DFT results

[HSE06 with spin–orbit coupling] Al2CTe [I-42d], electrons in the conduction band: highest power factor over relaxation time (300 K) = 2.4 ×10¹⁰ W/(m K² s), highest power factor over relaxation time (600 K) = 8.8 ×10¹⁰ W/(m K² s), highest power factor over relaxation time (900 K) = 20 ×10¹⁰ W/(m K² s)
[r²SCAN with spin–orbit coupling] KErS2 [R-3m], free holes: highest power factor over relaxation time (300 K) = 8.0 ×10¹⁰ W/(m K² s), highest power factor over relaxation time (600 K) = 20 ×10¹⁰ W/(m K² s), highest power factor over relaxation time (900 K) = 38 ×10¹⁰ W/(m K² s)
[r²SCAN with spin–orbit coupling] orthorhombic barium titanium oxide, free holes: highest power factor over relaxation time (300 K) = 26 ×10¹⁰ W/(m K² s), highest power factor over relaxation time (600 K) = 53 ×10¹⁰ W/(m K² s), highest power factor over relaxation time (900 K) = 76 ×10¹⁰ W/(m K² s)
[r²SCAN with spin–orbit coupling] LaBiF6 [Amm2], free holes: highest power factor over relaxation time (300 K) = 21 ×10¹⁰ W/(m K² s), highest power factor over relaxation time (600 K) = 35 ×10¹⁰ W/(m K² s), highest power factor over relaxation time (900 K) = 39 ×10¹⁰ W/(m K² s)
[HSE06 with spin–orbit coupling] TaRhSi [Pnma], electrons: highest power factor over relaxation time (300 K) = 0.76 ×10¹⁰ W/(m K² s), highest power factor over relaxation time (600 K) = 1.3 ×10¹⁰ W/(m K² s), highest power factor over relaxation time (900 K) = 1.7 ×10¹⁰ W/(m K² s)
[HSE06 with spin–orbit coupling] Cs2S3 (dicesium trisulfide) [Cmc2_1], free holes (remark: The holes are so heavy that they may hop rather than move in bands, which the calculation assumes): highest power factor over relaxation time (300 K) = 5.8 ×10¹⁰ W/(m K² s), highest power factor over relaxation time (600 K) = 5.6 ×10¹⁰ W/(m K² s), highest power factor over relaxation time (900 K) = 4.5 ×10¹⁰ W/(m K² s)
[r²SCAN with spin–orbit coupling] PrSF [P4/nmm], free holes: highest power factor over relaxation time (300 K) = 11 ×10¹⁰ W/(m K² s), highest power factor over relaxation time (600 K) = 34 ×10¹⁰ W/(m K² s), highest power factor over relaxation time (900 K) = 59 ×10¹⁰ W/(m K² s)
[HSE06 with spin–orbit coupling] SrAlH5 [Pbcm], electrons: highest power factor over relaxation time (300 K) = 4.6 ×10¹⁰ W/(m K² s), highest power factor over relaxation time (600 K) = 13 ×10¹⁰ W/(m K² s)
[HSE06 with spin–orbit coupling] Pb3SnTe4 [Pm-3m], free holes: highest power factor over relaxation time (300 K) = 45 ×10¹⁰ W/(m K² s), highest power factor over relaxation time (600 K) = 80 ×10¹⁰ W/(m K² s), highest power factor over relaxation time (900 K) = 100 ×10¹⁰ W/(m K² s)